Calculated properties

Calculations on Y₅PtCu₄ (P4/mmm, no. 123) with r2SCAN meta-GGA (remark: metallic, and in good metals electrons carry most of the heat) yield a bulk over shear modulus of 2.17, a longitudinal sound speed of 4.30 km/s, a transverse sound speed of 2.30 km/s, a mean sound speed of 2.56 km/s, a Debye temperature of 277 K and a minimum lattice thermal conductivity of 0.65 W/(m K).
With r2SCAN meta-GGA, we obtain for PtSi₃P₂ (P1, no. 1) (remark: signs depend on the cell's orientation) a Pockels coefficient (r12) of 1.37 pm/V, a Pockels coefficient (r61) of 1.14 pm/V, a Pockels coefficient (r21) of 0.77 pm/V, a Pockels coefficient (r41) of -0.55 pm/V, a Pockels coefficient (r52) of -0.53 pm/V and a Pockels coefficient (r62) of 0.51 pm/V.
With r2SCAN meta-GGA, we obtain for Th6TcIn2 (P-62m) a plasma frequency of 3.36 eV, a rms Fermi velocity of 3.98 ×10⁵ m/s, a resistivity times mean free path of 18.7 ×10⁻¹⁶ Ω m², a lowest plasma frequency of 2.58 eV, a highest plasma frequency of 4.52 eV and a resistivity times mean free path along best axis of 11.1 ×10⁻¹⁶ Ω m².
With r2SCAN meta-GGA, we obtain for LuIn₃ (Pm-3m, no. 221) a reflectance (450 nm) of 70 %, a reflectance (550 nm) of 75 %, a reflectance (633 nm) of 72 % and a reflectance (650 nm) of 71 %.
With Stillinger-Weber (force field), we obtain for Zn₂SeS (P-4m2, no. 115) (2 + 2 superlattice) a volume of 21.3 Å³/atom.
With r2SCAN meta-GGA, we obtain for LaTiAlGe2 (I-4m2) a field gradient Vzz (La) of -3.80 ×10²¹ V/m², a field gradient's asymmetry (La) of 0.00, a quadrupole coupling size (La) of 18.9 MHz, a highest NQR line (La) of 4.06 MHz, a field gradient Vzz (Ti) of -3.12 ×10²¹ V/m² and a field gradient's asymmetry (Ti) of 0.00.
Calculations on BaCaGa2 (P4/mmm) with r2SCAN meta-GGA yield a bulk modulus of 34 GPa.
With r²SCAN+rVV10, we obtain for Ti₃SiC₂(0001) grown on AlAs(111)A (remark: this method failed a lab check: work of separation) a work of separation of 3.00 J/m².
Calculations on HgAlGaSe₂ (C2/m, no. 12) with r2SCAN meta-GGA (remark: doubtful) yield an electron effective mass of 0.32 m_e.
Calculations on BaIn3Bi2 (C2/m) with r²SCAN+rVV10 yield a states at Fermi level with spin-orbit coupling of 0.42 per eV per atom.
Calculations on Y₂Nb₃Si₄ (P4₁2₁2, no. 92) with r2SCAN meta-GGA yield a resistivity times mean free path along worst axis of 62.0 ×10⁻¹⁶ Ω m².
With r2SCAN meta-GGA, we obtain for LiIrSe₂ (R-3m, no. 166) (remark: doubtful) a mean electronic relative permittivity of 11.24 and a long-wavelength refractive index (mean over directions) of 3.353.
With r2SCAN meta-GGA, we obtain for YPd₂Si (Pnma, no. 62) a field gradient Vzz (Si) of 1.85 ×10²¹ V/m² and a field gradient's asymmetry (Si) of 0.78.
With r²SCAN+rVV10, we obtain for Hg2IrBr8 (C2/m) a mean Bader basin volume (Hg) of 21.4 Å³, a mean Bader basin volume (Ir) of 15.8 Å³ and a mean Bader basin volume (Br) of 33.0 Å³.
Calculations on IrO₂(101) grown on CaAgAs(10-10) with r²SCAN+rVV10 yield a shortest distance across of 1.98 Å and an interface dipole of 1.64 eV.
Calculations on beta-carborundum with r2SCAN meta-GGA yield a mean electronic relative permittivity of 6.521, a long-wavelength refractive index (mean over directions) of 2.554 and a birefringence (extraordinary less ordinary index) of 0.000. In experiments on it, the electronic permittivity is 6.5 (3C) and the refractive index is 2.65 (cubic, at 589 nm). In experiments on SiC (hexagonal (synthetic moissanite), P63mc), the size of the birefringence is 0.043 (single crystal, at 589 nm).